With r²SCAN+D4, we obtain for orthorhombic bismuth selenide (Bi2Se5) (Pmmn, orthorhombic) a ρ of 5.93 g/cm³ and an energy relative to the most stable decomposition products of 104 meV per atom.
With r2SCAN, we obtain for rhombohedral zirconium tantalum carbide (ZrTaC2) (R-3m, rhombohedral) a ρ of 10.26 g/cm³, an energy relative to the most stable decomposition products of -18 meV per atom, a cohesive energy per atom of 8.12 eV atom⁻¹ and a total DOS at the Fermi energy of 0.27 per eV per atom.
Calculations on monoclinic copper nickel oxide (CuNi2O4) (C2/c, monoclinic) with r²SCAN+U yield a ρ of 5.76 g/cm³ and an energy relative to the most stable decomposition products of 52 meV per atom.
With r2SCAN, we obtain for MgPdW2O8 (P42/mmc) a ρ of 3.33 g/cm³, an energy relative to the most stable decomposition products of 144 meV per atom and a cohesive energy per atom of 5.76 eV atom⁻¹.
Calculations on monoclinic Rb3(SH)2(SeH) (P2_1/m, monoclinic) with r²SCAN+rVV10 yield a ρ of 2.81 g/cm³, an energy relative to the most stable decomposition products of 15 meV per atom and a cohesive energy per atom of 2.92 eV atom⁻¹.
Calculations on tetragonal Mn9Ir4Pd7 intermetallic (P4mm, tetragonal) with r2SCAN yield a ρ of 11.67 g/cm³, an energy relative to the most stable decomposition products of 25 meV per atom, a cohesive energy per atom of 4.78 eV atom⁻¹ and a total DOS at the Fermi energy of 0.54 per eV per atom.
Calculations on (Ta2O5)0.43(HfO2)0.385(ZnO)0.133(Nb2O5)0.052 glass with r²SCAN+rVV10 (remark: a learned potential made the glass) yield a mass density of 7.694 g/cm³, an elastic modulus (E) of 100.715 GPa, an average cation coordination of 5.730, an avg. bond length of 2.009 Å and a per-atom formation energy of -3.095 eV atom⁻¹.
Calculations on tetragonal cadmium beryllium oxide (Cd2BeO3) (P-42_1m, tetragonal) with r2SCAN yield a ρ of 6.85 g/cm³, an energy relative to the most stable decomposition products of 82 meV per atom and a cohesive energy per atom of 4.16 eV atom⁻¹.
Calculations on monoclinic BiWSbO6 (C2, monoclinic) with r²SCAN+rVV10 yield a ρ of 8.29 g/cm³, an energy relative to the most stable decomposition products of 14 meV per atom and a cohesive energy per atom of 5.27 eV atom⁻¹.
Calculations on orthorhombic strontium palladium oxide (Sr2PdO4) (Cmmm, orthorhombic) with r2SCAN yield a ρ of 4.910 g/cm³, an average nearest-neighbour interatomic distance of 2.184 Å, a lattice parameter a of 7.357 Å, a cell length b of 9.619 Å, a unit-cell edge length c of 3.304 Å and an average distance from the Sr site to its 6 nearest neighbors of 2.488 Å.
With r²SCAN+rVV10, we obtain for hexagonal cobalt niobium sulfide (CoNb3S6) (P6_322, hexagonal) a ρ of 5.12 g/cm³, an energy relative to the most stable decomposition products of -13 meV per atom, a cohesive energy per atom of 5.60 eV atom⁻¹ and a total DOS at the Fermi energy of 0.37 per eV per atom. Experiment gives it a density of 5.14 g/cm³ (X-ray).
With r2SCAN, we obtain for triclinic scandium zirconium cobalt nitride (Sc10Zr2Co4N) (P-1, triclinic) (no spin) a ρ of 4.56 g/cm³ and a total DOS at the Fermi energy of 0.836 per eV per atom.
With r²SCAN+U, we obtain for NiAlTaO4(O2) (P21) a ρ of 6.79 g/cm³ and an energy relative to the most stable decomposition products of 73 meV per atom.
Calculations on rhombohedral strontium hafnium oxide (SrHfO3) (R-3c, rhombohedral) with r2SCAN yield a ρ of 7.61 g/cm³. When SrHfO3 (perovskite) is measured, the density is 7.74 g/cm³ (from unit-cell volume).
Calculations on Ba2Zn (I4/mmm) with optB86b-vdW yield a ρ of 4.60 g/cm³, an energy relative to the most stable decomposition products of -11 meV per atom and a total DOS at the Fermi energy of 1.15 per eV per atom.
Calculations on tetragonal MnFeCo2 intermetallic (P4/mmm, tetragonal) with r2SCAN yield a ρ of 8.28 g/cm³, an energy relative to the most stable decomposition products of 15 meV per atom, a cohesive energy per atom of 4.53 eV atom⁻¹ and a total DOS at the Fermi energy of 0.31 per eV per atom.
Calculations on monoclinic LiAgInAlO4 (P2_1/m, monoclinic) with r2SCAN yield a ρ of 5.96 g/cm³, an energy relative to the most stable decomposition products of 87 meV per atom and a cohesive energy per atom of 4.74 eV atom⁻¹.
Calculations on orthorhombic TiW intermetallic (Cmmm, orthorhombic) with r2SCAN yield a ρ of 12.02 g/cm³, an energy relative to the most stable decomposition products of 68 meV per atom and a cohesive energy per atom of 6.31 eV atom⁻¹.
With r²SCAN+U, we obtain for Ti2O3 (C2/c) a ρ of 4.40 g/cm³. Measurements on Ti2O3 (corundum, R-3c) find a density of 4486 kg/m³ (calculated density).
With r²SCAN+rVV10, we obtain for amorphous Ge50Si11Te39 (remark: a learned potential made the glass) a mass density of 5.13 g/cm³.
Calculations on amorphous Ge23Sb22Sn8Se47 with r²SCAN+rVV10 (remark: a learned potential made the glass) yield a mass density of 5.184 g/cm³, an elastic modulus (E) of 26.672 GPa, an average coordination number of 2.893, an avg. bond length of 2.610 Å and a per-atom formation energy of -0.144 eV atom⁻¹.
With r²SCAN+U, we obtain for tetragonal copper cobalt chromium oxide (CuCoCrO4) (P4_122, tetragonal) a ρ of 5.52 g/cm³.
With r2SCAN, we obtain for In5B6Se6 (P-1) a ρ of 3.57 g/cm³ and a cohesive energy per atom of 4.14 eV atom⁻¹.
With r2SCAN, we obtain for triclinic Fe7Al12 intermetallic (P-1, triclinic) a ρ of 4.61 g/cm³.
With r2SCAN, we obtain for orthorhombic Rh2ZnPdBi8 intermetallic (Pmmm, orthorhombic) a ρ of 10.87 g/cm³ and an average nearest-neighbour interatomic distance of 2.906 Å.
Calculations on rhombohedral bismuth indium phosphide (BiInP2) (R3m, rhombohedral) with PBEsol yield a ρ of 7.213 g/cm³, an average nearest-neighbour interatomic distance of 2.762 Å, a lattice parameter a of 3.859 Å, a unit-cell edge length c of 20.66 Å and an average distance from P to its 6 nearest neighbors of 2.818 Å.
With r2SCAN, we obtain for trigonal copper silver carbide (CuAgC) (P-3m1, trigonal) a ρ of 8.01 g/cm³, an energy relative to the most stable decomposition products of 688 meV per atom, a cohesive energy per atom of 4.11 eV atom⁻¹ and a total DOS at the Fermi energy of 0.44 per eV per atom.
With r2SCAN, we obtain for tetragonal molybdenum silicide (Mo9Si) (I4_1/a, tetragonal) a ρ of 9.69 g/cm³, an energy relative to the most stable decomposition products of 83 meV per atom, a cohesive energy per atom of 5.58 eV atom⁻¹ and a total DOS at the Fermi energy of 0.61 per eV per atom.
With r2SCAN, we obtain for orthorhombic Cr4Tc2NiAl2B6 (Cmmm, orthorhombic) a ρ of 6.72 g/cm³, an energy relative to the most stable decomposition products of 7 meV per atom, a cohesive energy per atom of 5.51 eV atom⁻¹ and a total DOS at the Fermi energy of 0.42 per eV per atom.
Calculations on orthorhombic niobium molybdenum tin telluride (Nb5MoSnTe) (Pmm2, orthorhombic) with r²SCAN+rVV10 yield a ρ of 9.36 g/cm³, a cohesive energy per atom of 5.99 eV atom⁻¹ and a total DOS at the Fermi energy of 0.383 per eV per atom.
Calculations on Ge38As5Se49S8 glass (at.%) with a learned potential yield a mass density of 4.248 g/cm³, an atomic density of 35.229 atoms/nm³ and an average coordination number of 2.814.
Calculations on tetragonal Ga2TeS2 (I4_1md, tetragonal) with r²SCAN+rVV10 yield a ρ of 4.32 g/cm³, an energy relative to the most stable decomposition products of -18 meV per atom and a cohesive energy per atom of 3.61 eV atom⁻¹.